DFT (PBEsol) gives MgPd3In2 (space group P6/mmm) a total magnetic moment per formula unit of 0.00 μB.
DFT (PBE) predicts that CaRhAlSi2 (space group P4/nmm) has a magnetic moment per formula unit of 0.00 μB.
DFT (r2SCAN) predicts that BaPr2S4 (space group P2/m) (remark: 4f moments left out) has a total spin moment per formula unit of 0.00 μB.
DFT (r2SCAN) gives Cs3KLi2(PO4)2 (space group P1) a total spin moment per formula unit of 0.00 μB.
DFT (PBEsol) predicts that V4CoSe8 (space group C2/m) (remark: another spin order may be lower) has a magnetic moment of 1.12 μB/formula unit.
r²SCAN+U gives La2NiO4 (space group I4/mmm) a net magnetic moment of 0.00 μB/formula unit.
DFT (PBE) predicts that Ti2VIn (space group P42/mmc) has a total magnetic moment per formula unit of 0.00 μB.
optPBE-vdW gives Pb2CrSbO6 (space group C2/m) (remark: another spin order may be lower) a net moment per formula unit of 3.0 μB.
DFT (r2SCAN) predicts that Hg3BeS4 (space group I-42m) has a total spin moment of 0.00 μB/formula unit.
DFT-LDA gives WVO4 (space group Cmmm) a net magnetic moment of 1.59 μB per formula unit.
vdW-DF-cx gives Mo2SeS3 (space group P3m1) a magnetic moment per formula unit of 0.00 μB.
r²SCAN+rVV10 predicts that EuCl2 (space group Pnma) has a total magnetic moment per formula unit of 7.00 μB.